First-principles data

Calculations on W₃O₅ in P3̄m1, No. 164 with DFT-r2SCAN yield a magnetic moment of 0.00 μB/formula unit.
Calculations on NiZr4N5 in I4/m with PBEsol+SOC (remark: another spin order may be lower) yield a magnetic moment of 1.38 μB/formula unit.
Calculations on CsRbO in F4̄3m, No. 216 with r2SCAN+rVV10 yield a magnetic moment of 0.00 μB/formula unit.
Calculations on Ag₂RuBr₆ in R3̄, No. 148 with BEEF-vdW yield a magnetic moment of 2.00 μB/formula unit.
With PBE+U, we obtain for BaSr₃Co₄F₁₆ in Cm, No. 8 (remark: another spin order may be lower) a magnetic moment of 12.0 μB/formula unit.
With rMS-RPBEl, we obtain for TmIn₃ in Pm3̄m, No. 221 (remark: other calculations of this phase find no net moment) a magnetic moment of 1.42 μB/formula unit.
With DFT-r2SCAN, we obtain for HfN in P6₃/mmc, No. 194 a magnetic moment of 0.00 μB/formula unit.
With DFT-HSE06, we obtain for Cu₃VTe₄ in P4̄3m, No. 215 a magnetic moment of 0.00 μB/formula unit.
With PBEsol+SOC, we obtain for Cu3CeBi2 in P-3m1 (remark: another spin order may be lower) a magnetic moment of 0.91 μB/formula unit.
Calculations on Zr₄TiAl₃ in Fmmm, No. 69 with DFT-PBEsol yield a magnetic moment of 0.15 μB/formula unit.
With r2SCAN+rVV10, we obtain for La₂HgTe in I4/mmm, No. 139 a magnetic moment of 0.00 μB/formula unit.
Calculations on Ir₃O₄ in Fd3̄m, No. 227 with DFT-PBE yield a magnetic moment of 0.00 μB/formula unit.